First-principles data

| Crystal | Symmetry | Method | Result |
|---|---|---|---|
| NbVO5 | Pmn21 | PET-OMat-S (machine-learned potential) | unit-cell volume 193.0 Å³; number of atoms in the cell 14 |
| Nb5Te2 | I4/mmm | r2SCAN+rVV10 | unit-cell volume (14 atoms) 295.3 Å³ |
| CaCu5-type LaNi5 | - | r2SCAN | unit-cell volume (Z = 1) 83.88 Å³; volume per atom 13.98 Å³ |
| Ag3Sb | Pm-3m | PET-MAD-S 1.6 (machine-learned potential) | unit-cell volume (4 atoms) 77.13 Å³; volume per atom 19.28 Å³ |
| HfTi3N2 | Imma | r2SCAN+SOC | unit-cell volume 313.5 Å³; number of atoms in the cell 24 |
| Y2RhPd | Fm-3m | PET-MAD-S 1.6 (machine-learned potential) | unit-cell volume 331.0 Å³; number of atoms in the cell 16 |
| BaHf(BO3)2 | R-3c | r2SCAN | unit-cell volume (hexagonal axes) 781.2 Å³; number of formula units Z 6 |
| BaPtBi | P213 | r2SCAN | unit-cell volume 388.6 Å³; number of formula units Z 4 |
| CsRbZn2Sb2 | P-3m1 | r2SCAN | unit-cell volume 210.6 Å³; number of atoms in the cell 6 |
| C18H8N4O2 | C2/m | r2SCAN+rVV10 | unit-cell volume 606.1 Å³; number of atoms in the cell 64 |
| Bi4Te3SSe2 | Pm | PBE+D3(BJ) | unit-cell volume 303.2 Å³; number of atoms in the cell 10 |
| HfZr5N6 | Cm | PET-MAD-S 1.6 (machine-learned potential) | unit-cell volume (24 atoms) 286.6 Å³; volume per atom 11.94 Å³ |
| Zr2NbIr2 | Immm | optPBE-vdW | unit-cell volume 194.9 Å³; number of formula units Z 2 |
| In6Ga2Bi | C2/m | PBEsol | unit-cell volume (Z = 2) 444.5 Å³ |
| Ca2BN2Br | R-3m | LDA | unit-cell volume (hexagonal axes, 18 atoms) 313.4 Å³ |
| B2 CoAl | Pm-3m | r2SCAN+rVV10 | unit-cell volume 22.60 Å³; number of formula units Z 1; volume per atom 11.30 Å³ |